{"formula": "mercury chromium oxide HgCr2O4", "sg": "No. 227", "xc": "hybrid DFT (HSE06)", "ΔH_f [eV per atom]": -1.76}